Simulation summary

Compound  Space group  System  Method  Result
rhombohedral Cs2RbMg3H9  R-3m  -  DFT-r2SCAN  ε(0) 7.9
tetragonal YCuGa2Al4  P4/mmm  -  DFT-PBEsol  lowest optical phonon frequency at Γ (imaginary shown as negative) 58.51 cm⁻¹; e-ph resistivity at 300 K (I ∥ ab) 27.39 μΩ-cm; e-ph resistivity at 300 K (I ∥ c) 37.88 μΩ-cm; EPC constant λ 0.534; electronic mean free path at T = 300 K 7.309 nm
ScCo  Cmcm  -  r2SCAN + SOC  m_orb(Sc) for M ∥ c -0.004 μ_B; m_orb(Co) for M ∥ c 0.049 μ_B
cubic NbCoNiGa  F-43m  -  DFT-r2SCAN  optical absorption per unit volume of a small spherical particle in water between 400 and 700 nm 8.8 μm²/μm³; optical absorption per unit volume of a small spherical particle in water between 700 and 1350 nm 5.0 μm²/μm³
hexagonal Zr2Ta3Ru  P63/mmc  -  DFT-r2SCAN  shortest Ta–Ru distance 2.67 angstrom; shortest Zr–Ta distance 3.08 angstrom
Ba7CaIr2O12  R32  -  DFT-r2SCAN  mean atomic volume 16.9 Å^3/atom
cubic Sr6Si2NF  Fm-3m  -  r2SCAN+rVV10  theoretical min. direct gap 0.18 eV
monoclinic As2SSe2  C2/m  at 0.5 GPa  r2SCAN+rVV10  effective mass of electrons 0.16 mₑ